r2SCAN predicts that La$_2$WN$_4$ (Fddd) has a conduction-band Fröhlich electron–phonon coupling constant of 1.25, a stabilisation energy of the electron polaron of 65 meV, a conduction-band polaron mass of 0.58 m0, a Fröhlich α (holes) of 2.19, an E$_b$ (hole polaron) of 114 meV and a hole effective mass including the polaron correction of 2.1 m0. r2SCAN predicts that Ba$_3$CdTa$_2$O$_9$ (P$\bar{3}$m1) has a conduction-band Fröhlich electron–phonon coupling constant of 3.41, a stabilisation energy of the electron polaron of 220 meV and an average LO phonon energy of 62 meV. r2SCAN+rVV10 and r2SCAN gives BaIn2Te4 (Cccm) a conduction-band Fröhlich electron–phonon coupling constant of 0.668, a stabilisation energy of the electron polaron of 12 meV, a conduction-band polaron mass of 0.31 m0 and an average LO phonon energy of 18 meV. r2SCAN predicts that MgSc$_2$SnO$_6$ (R3) has a conduction-band Fröhlich electron–phonon coupling constant of 1.78, a stabilisation energy of the electron polaron of 150 meV, a conduction-band polaron mass of 0.83 m0 and an average LO phonon energy of 83 meV.